DFT results

formula  symmetry  system  functional  n_film(365 nm)  imaginary part of the film's refractive index at 365 nm
MnIrO4  No. 109  gap: own, wavelength: 365, period: 100, width: 30, height: 150  r²SCAN+rVV10, with independent particles  2.53  1.16